Calculated properties

Crystal	Symmetry	Theory	Result
C10H22N4S2	P21/c	r²SCAN+rVV10	formation energy -0.10 eV atom⁻¹
TaPt2Cu2	C2/m	r2SCAN	incompressibility 230 GPa